DFT results

Task: estimate the DFT-r2SCAN result for orthorhombic Co-Ga-Al compound Co6GaAl5 in Cmmm.
Answer: avg. on-site spring constant k of Co 191 N/m, avg. on-site spring constant k of Ga 182 N/m and avg. on-site spring constant k of Al 181 N/m